Calculated properties

Compound  Space group  Case  Functional  Seebeck coefficient at 300 K and a carrier concentration of 1e+18 cm⁻³ [uV/K]  Seebeck coefficient at 300 K and a carrier concentration of 1e+19 cm⁻³ [uV/K]  Seebeck coefficient at 300 K and a carrier concentration of 1e+20 cm⁻³ [uV/K]
Al2MgCa4Si3O14  P1  CB electrons  r²SCAN with spin–orbit coupling  -400  -209  -67
GaScO3  P63cm  CB electrons  r²SCAN with spin–orbit coupling  -389  -198  -62